1. a-Fe<sub>0.34</sub>Co<sub>0.28</sub>Si<sub>0.14</sub>P<sub>0.24</sub>: r²SCAN (remark: a learned potential made the glass) vibrational contribution to the entropy at room temperature 3.10 k_B per atom, zero point energy E<sub>ZP</sub> 45.2 meV per atom
2. NiInO3 [Pnma]: r2SCAN+U hull distance 68 meV per atom, DOS at the Fermi level 0.14 per eV per atom, bare electronic specific heat coefficient γ 1.60 mJ/(mol K²), ρ<sub>calc</sub> 7.24 g/cm3
3. Ba2Lu2O5 [Ima2]: a learned potential, harmonic, on a structure that the potential relaxed and DFT didn't upper edge divided by lower edge of the lowest-frequency gap in the phonon spectrum computed with a machine-learning force field (1 without a gap) 1.1, ZPE (MLIP) 47.7 meV per atom, harmonic lattice entropy at 298 K from ML force field phonons 250.2 J/(mol K)
4. BaSr<sub>2</sub>Ge<sub>3</sub>O<sub>9</sub> [P-1]: r²SCAN isochoric molar heat capacity at 50 K 66 J/(mol K), isochoric molar heat capacity at 100 K 147 J/(mol K), isochoric molar heat capacity at 200 K 240 J/(mol K), isochoric molar heat capacity at 298 K 288 J/(mol K), isochoric molar heat capacity at 600 K 345 J/(mol K), isochoric molar heat capacity at 1000 K 363 J/(mol K)
5. ordered Mg<sub>0.75</sub>Zn<sub>0.25</sub>O [Pm-3m]: r²SCAN isochoric molar heat capacity at 50 K 2.0 J/(mol K), isochoric molar heat capacity at 100 K 10.8 J/(mol K), isochoric molar heat capacity at 200 K 29.2 J/(mol K), isochoric molar heat capacity at 298 K 38.2 J/(mol K), isochoric molar heat capacity at 600 K 46.6 J/(mol K), isochoric molar heat capacity at 1000 K 48.6 J/(mol K)
6. Zr<sub>10</sub>Al<sub>6</sub>O [P-31m]: r²SCAN hull distance 42 meV per atom, energy of cohesion 5.51 eV/atom, DOS at the Fermi level 0.83 per eV per atom, bare electronic specific heat coefficient γ 33.3 mJ/(mol K²), ρ<sub>calc</sub> 5.49 g/cm3
7. YCo<sub>2</sub>Si<sub>2</sub> [I4/mmm]: PBEsol+DMFT Sommerfeld coefficient γ 8.015 mJ/(mol K²)
8. TiTe<sub>2</sub> (titanium(IV) telluride) [P6<sub>3</sub>mc]: PBEsol+DMFT Sommerfeld coefficient γ 4.638 mJ/(mol K²)